1. Sc₂OCl₃ [C2/m]: r2SCAN+rVV10 calculated band gap 1.01 eV
2. ordered Hg₀.₇₅Zn₀.₂₅Te [Amm2]: rev-vdW-DF2 calculated band gap 0.00 eV
3. Au₄Pd₁₅Mn [P4/mmm]: r2SCAN calculated band gap 0.00 eV
4. anti-Ruddlesden–Popper Bi₂Ca₄O: HSE12 calculated band gap 1.72 eV